Calculated properties

Within r²SCAN, the (010) surface plane of Ba2HgS3 in Pnma is found to have a γ_surf of 0.51 J/m^2.